Calculated properties

trigonal FrRbAg$_{2}$Te$_{2}$ in #164 | r²SCAN+rVV10 | electron density of states mass: 0.13 m_e | effective density of conduction states at 300 K: 1.2e+18 per cm³ | distance to the next conduction band: 0.63 eV | hole mass: 0.39 m_e | hole density of states mass: 1.0 m_e | effective density of valence states at 300 K: 2.5e+19 per cm³
monoclinic Cu$_{2}$ZnGeTeS$_{3}$ in #8 | strained cells' stresses (r²SCAN+rVV10) | longitudinal modulus, as AMSET was given it: 120 GPa
hexagonal Ce$_{3}$TaO$_{6}$Br$_{3}$ in #176 | r²SCAN+U | sizes of spin moments (with spin-orbit coupling, Ce): 0.64 μB | net spin moment (with spin-orbit coupling): 1.96 μB per formula unit
monoclinic Na$_{2}$(SH)Br in #11 | r²SCAN | electrons per atom (filled shells, H 1s): 0.5 | band centre from the valence band top (filled shells, H 1s): -4.33 eV | electrons per atom (filled shells, S 3p): 5.0 | band centre from the valence band top (filled shells, S 3p): -1.42 eV | electrons per atom (filled shells, Br 4p): 5.7 | band centre from the valence band top (filled shells, Br 4p): -1.77 eV
rhombohedral Cu$_{4}$SnP$_{10}$ in #160 | r²SCAN (remark: signs depend on the cell's orientation) | piezoelectric stress coefficient (e15): 0.09 C/m² | piezoelectric stress coefficient (e22): -0.13 C/m² | piezoelectric stress coefficient (e31): 0.31 C/m² | piezoelectric stress coefficient (e33): 0.14 C/m²
cubic Co$_{3}$InC in #221 | GGA-PBEsol | density of states within about 0.4 eV of the Fermi level: 0.870 states/eV per atom | highest zone-centre vibration of the computed cell: 719.1 cm⁻¹
monoclinic BaWO$_{3}$(SeO$_{3}$) in #14 | r²SCAN | field gradient Vzz (Ba): 5.26 ×10²¹ V/m² | field gradient's asymmetry (Ba): 0.67 | quadrupole coupling size (Ba): 30.0 MHz | highest NQR line (Ba): 16.1 MHz | field gradient Vzz (W): 18.3 ×10²¹ V/m² | field gradient's asymmetry (W): 0.31
tetragonal CsTl$_{2}$CdCl$_{5}$ in #140 | r²SCAN+rVV10 | energy above hull: 29 meV/atom | cohesive energy: 3.03 eV/atom | density: 5.13 g/cm³ | formation energy with spin-orbit coupling: -1.505 eV/atom
LiNdGeO4 in Pbcn | r²SCAN | field gradient Vzz (Li): 0.27 ×10²¹ V/m² | field gradient's asymmetry (Li): 0.43 | quadrupole coupling size (Li): 0.263 MHz | highest NQR line (Li): 0.135 MHz | field gradient Vzz (Ge): -6.37 ×10²¹ V/m² | field gradient's asymmetry (Ge): 0.01
orthorhombic Pt$_{2}$TiO$_{6}$ in #60, temperature: 300 | r²SCAN+U | lattice thermal conductivity in its best direction at 300 K by the Boltzmann equation in r2SCAN+U: 33.03 W/(m K) | mean lattice thermal conductivity with one isotope of each element at 300 K by the Boltzmann equation in r2SCAN+U: 27.88 W/(m K) | share of the heat-carrying phonons' scattering that is by four-phonon collisions at 300 K by the Boltzmann equation in r2SCAN+U: 2.2 % | free path beyond which half of the heat is carried at 300 K by the Boltzmann equation in r2SCAN+U: 138.7 nm | lattice thermal conductivity along a at 300 K by the Boltzmann equation in r2SCAN+U: 28.23 W/(m K) | lattice thermal conductivity along b at 300 K by the Boltzmann equation in r2SCAN+U: 21.39 W/(m K)
hexagonal NdPO$_{4}$, at 600 K | r²SCAN | lattice thermal conductivity (a): 2.0 W/(m K) | lattice thermal conductivity (b): 2.0 W/(m K) | lattice thermal conductivity (c): 3.6 W/(m K)
monoclinic Cu$_{2}$ZnSiTe$_{3}$S in #8, (010) surface plane, top layer Te, then Cu, from the bulk band edges | HSE | surface ionization energy: 5.4 eV
film of fcc Pt(111) on trigonal MgI$_{2}$(0001) | r²SCAN+rVV10 (remark: this method failed a lab check: work of separation) | work of separation: 0.518 J/m²
tetragonal Ti$_{4}$Pt$_{5}$Al in #123 | r²SCAN | permittivity at 633 nm (ε1): -0.23 | permittivity at 633 nm (ε2): 21
Y3Mg3CuAgAu in P-6 | r²SCAN | formation energy: -0.4 eV per atom
monoclinic Rb$_{2}$(SH)I in #11 | r²SCAN+rVV10 | nearest neighbours (H–S): 1.35 Å | nearest neighbours (Rb–S): 3.37 Å | nearest neighbours (Rb–I): 3.55 Å
SrZnO2 in R-3m, (11-20) surface, 3.8 Å film | MACE-MPA-0+D3(BJ) (machine-learned potential) | surface energy: 0.7 J/m²
theta-Al$_{2}$O$_{3}$ in #12, $\mathrm{V_{Al}}$, site 4i at 0.09 0 0.3 | r²SCAN with HSE06 band edges | emission width at 300 K (electron capture at charge -2): 0.80 eV
Ra2NpS6 in P42/nmc | r²SCAN+rVV10 | site moments (Np): 2.95 μB
tetragonal Nb$_{2}$PdSn$_{2}$ in #127 | a learned potential, on a structure that the potential relaxed and DFT didn't | volume by a learned potential, on a structure that it relaxed and DFT didn't: 19.07 Å³ per atom | formation energy by a learned potential, on a structure that it relaxed and DFT didn't: -0.051 eV per atom | energy above rivals by a learned potential, on a structure that it relaxed and DFT didn't: 348 meV per atom
MgAl2Si6O16 in P1 | r²SCAN | hole mass (at 2° from the normal to the ac plane): 7.0 m_e | hole mass (along a): 14 m_e
orthorhombic Na$_{3}$AlAs$_{2}$ in #72 | r²SCAN | rms displacement at 298 K (Na, a): 0.171 Å | rms displacement at 298 K (Na, b): 0.167 Å | rms displacement at 298 K (Na, c): 0.189 Å | rms displacement at 298 K (Al, a): 0.114 Å | rms displacement at 298 K (Al, b): 0.108 Å | rms displacement at 298 K (Al, c): 0.105 Å
trigonal KTl$_{3}$Mn$_{2}$Cl$_{9}$ in #164 | r²SCAN+U+rVV10 | band centre from the Fermi level (filled shells, Mn 3d): -3.69 eV | electrons per atom (filled shells, Cl 3p): 5.5 | band centre from the Fermi level (filled shells, Cl 3p): -2.45 eV
hexagonal CePdBi in #194, on the lattice of CePdSb | DFT-LDA | density of states within about 0.2 eV of the Fermi level: 3.587 states/eV per atom | spin polarisation near the Fermi level: 83.62 % | largest spin moment on one atom: 0.814 μB